Simulation summary

Formula & Symmetry & System & Theory & Sommerfeld coefficient γ [mJ/(mol K²)] & observed \\
\hline
Fe$_{3}$Ir$_{8}$ & No. 12 & under +3.38% shear between [001] and [010] & PBEsol+DMFT & 56.07 & - \\
Ge$_{2}$HfTaV$_{2}$ & No. 99 & - & PBEsol+DMFT & 6.684 & - \\
W2CoNi & C2/m & - & PBEsol+DMFT & 13.912 & - \\
hcp cobalt (Co) & No. 194 & -2.4% strain along the [1-100] axis, no transverse cell relaxation & PBEsol+DMFT & 11.56 & unstrained Co (hex, P63/mmc): Sommerfeld coefficient 4.7 mJ/(mol K²) \\